Bi$_2$O$_2$S (bismuth oxysulfide) (space group #58), substitutional germanium on the bismuth site (Ge$_{Bi}$); r2SCAN, against HSE06's band edges; donor energy level below the bottom of the conduction band: 0.28 eV; acceptor level above the VBM: 1.29 eV; deepest defect level measured from the nearest band edge: 0.57 eV
CaSnO$_3$ (calcium stannate) (space group #140); revTPSS; computed E$_g$: 2.59 eV [lab value: CaSnO3 (orthorhombic perovskite, Pnma): band gap 4.4 eV]
Hf2ZrSnN (space group Cmcm); r²SCAN; imaginary part of the interband dielectric function at 0.5 eV: 51; imaginary part of the interband dielectric function at 0.75 eV: 35; imaginary part of the interband dielectric function at 1 eV: 30; imaginary part of the interband dielectric function at 1.25 eV: 26; imaginary part of the interband dielectric function at 1.5 eV: 21; imaginary part of the interband dielectric function at 2 eV: 16
Mg$_2$SrAs$_2$ (space group #164); TASK; computed difference between the minimum direct gap and the fundamental gap with the TASK functional: 0.85 eV
Hf4ZrTiN4 (space group P2/m); r²SCAN; mean nearest-neighbour (NN) distance of zirconium for a coordination number of 6: 2.263 Å; mean nearest-neighbour (NN) distance of titanium for a coordination number of 6: 2.209 Å
SnFe$_7$N$_2$ (space group #123); r²SCAN; normalized volume derivative of the magnetic moment, (V/M)(dM/dV): 0.60; bulk modulus (K): 181 GPa
PtP$_4$F$_{12}$ (space group #217); r2SCAN+rVV10; platinum 5d occupation number per atom: 9.0; barycentre of the filled part of the Pt 5d band referenced to the valence band edge E$_v$: -3.03 eV; phosphorus 3p occupation number per atom: 1.6; barycentre of the filled part of the P 3p band referenced to the valence band edge E$_v$: -5.85 eV; fluorine 2p occupation number per atom: 5.5; barycentre of the filled part of the F 2p band referenced to the valence band edge E$_v$: -5.97 eV
(110)-oriented rocksalt ytterbium monosulfide surface (space group #225), outermost layer a half-occupied layer of YbS, subsurface YbS; r²SCAN; surface energy σ: 1.02 J/m²
Al$_8$Ga$_2$Pd (space group #12); r²SCAN; average atomic basin volume of palladium from Bader analysis: 23.6 Å3; average atomic basin volume of gallium from Bader analysis: 19.5 Å3; average atomic basin volume of aluminum from Bader analysis: 13.9 Å3
β-Pd$_3$Mg (space group #221); r²SCAN; second-largest principal plasma energy ħω_p as a fraction of the largest: 1; solar absorption efficiency of a flat surface: 32 %; visible light transmittance of a film 10 nm thick: 26 %; localised surface plasmon Q factor (−ε$_1$/ε$_2$) for 633 nm light: 0.30; power reflection coefficient at 633 nm: 57 %; difference in %R between polarizations (λ = 633 nm): 0 points
SrICl (space group #11); r2SCAN+rVV10 shifted to the HSE06 gap; long-wavelength refractive index: 1.81; ion-clamped dielectric constant: 3.27; refractive index at 589 nm: 1.85; optical birefringence (λ → ∞): 0.031; optical anisotropy Δn (589 nm): 0.038; constringence: 30
yttrium aluminium monoclinic (YAM), aluminum vacancy (V$_{Al}$), Wyck. 4e, frac. coords [0.09, 0.68, 0.38]; r2SCAN with HSE06 band edges; (0/-) charge transition level above the VBM: 2.25 eV; (0/-) charge transition level below the CBM: 3.88 eV; (-/2-) charge transition level above the VBM: 2.52 eV; (-/2-) charge transition level below the CBM: 3.61 eV; (2-/3-) charge transition level above the VBM: 2.76 eV; (2-/3-) charge transition level below the CBM: 3.37 eV
Al$_2$ScN$_3$ (space group #187), -0.75% [1$\bar{1}$00] uniaxial strain; MACE-MPA-0 (machine-learned potential); ΔE vs. the undeformed cell: 0.322 meV per atom; uniaxial stress (tension positive): -1.205 GPa
Rh$_2$Mg$_4$Y (space group #136); r²SCAN; real relative permittivity (n² − k²) at 633 nm: -9.8; imaginary permittivity ε″ at 633 nm: 18
NpCu$_7$LaBa$_{16}$Te$_7$O$_{48}$ (space group #65); r²SCAN; max. atomic moment: 0.94 μB; μ_0M_s: 0.00 T; Fermi-level spin polarization magnitude: 0.00 %; magnetic energy difference ΔE = E$_{other}$ − E$_{FM}$ (lowest-energy other order): -10 meV per magnetic atom
C$_4$H$_7$BF$_2$N$_2$O$_2$ (space group #14); HSE; computed E$_g$: 4.30 eV
ZrHfSe2Te2 (space group P2/m); rVV10; arithmetic mean of the Voigt and Reuss shear moduli: 19.20 GPa; VRH Young's modulus: 47.56 GPa; ν (Hill average): 0.238
(001)-oriented Os$_2$ThB$_2$ surface (space group #70), outermost layer Os, subsurface ThB$_2$; r²SCAN; direction-averaged surface stress (tensile positive): 1.0 N/m
Zr$_5$MgN$_6$ (space group #12); r²SCAN; unscreened Drude plasma frequency ħω_p: 5.71 eV; unscreened plasma energy (minimum over polarisation directions): 4.72 eV; energy of the lowest plasmon mode: 2.73 eV; width of the transparency window above the plasmon: 0.04 eV; localised surface plasmon Q factor (−ε$_1$/ε$_2$) for 633 nm light: 2.7; fraction of incident sunlight absorbed by an opaque specimen: 30 %
CdAg$_2$SiSe$_2$S$_2$ (space group #5); r²SCAN; ε$_∞$ (r2SCAN): 6.51
CoAgRbCl$_6$ (space group #5); r2SCAN+U+rVV10; magnetization M: 0.00 μB/atom
SnTi$_6$N$_3$ (space group #63); r²SCAN; magnetization M: 0.00 μB/atom
TaNiB (space group Pnma); r²SCAN; mean Bader charge on tantalum atoms: 1.46 e; mean Bader charge on nickel atoms: -0.35 e; mean Bader charge on boron atoms: -1.11 e
GaLaSe$_2$ (space group #26); r²SCAN; harmonic mean of the directional hole effective masses: 0.410 mₑ
ZnCo$_3$Mn$_5$Ta$_3$ (space group #156); GGA-PBEsol; computed E$_g$: 0.00 eV
(100)-oriented n = 2 Ruddlesden–Popper Hf$_2$Ba$_3$S$_7$ surface, outermost layer Hf2Ba3S7, subsurface Hf2Ba3S7, from the bulk band edges; r2SCAN+rVV10; valence band maximum below the vacuum level: 5.00 eV
monoclinic ErNbO4 (space group C2/c), electron carriers; r2SCAN + spin-orbit coupling; Seebeck coefficient (1e+18 cm⁻³ doping, 600 K): -767 uV/K; Seebeck coefficient (1e+19 cm⁻³ doping, 600 K): -569 uV/K; Seebeck coefficient (1e+20 cm⁻³ doping, 600 K): -372 uV/K; Seebeck coefficient (1e+21 cm⁻³ doping, 600 K): -187 uV/K
NiY$_2$Si (space group #38); HSE; compression modulus: 79 GPa
BiAgSrBa (space group #216), biaxial ε$_∥$ = -2%, (111) plane; PET-OMAD-S (machine-learned potential); mean atomic volume: 32.7 A^3/atom
Co$_2$Ta$_4$C (space group #227); r²SCAN; mean atomic volume: 14.0 A^3/atom
TbFe4Al8 (space group I4/mmm); r²SCAN; partial DOS of Tb 5d states at E$_F$ per eV and Tb atom: 0.53; partial DOS of Fe 3d states at E$_F$ per eV and Fe atom: 0.91; partial DOS of Al 3p states at E$_F$ per eV and Al atom: 0.19
RuMnCrV (space group #216); r2SCAN + spin-orbit coupling; spin contribution to the magnetization: 0.44 T